Calculated properties

zirconium carbosulfide (R3m)
functional: r2SCAN
α_s (opaque sample): 51 %
luminous transmittance of a 10 nm thick film: 38 %
width of the hyperbolic frequency range: 0.00 eV
absorptive part ε_2 of the interband dielectric function averaged from 800 to 2500 nm: 32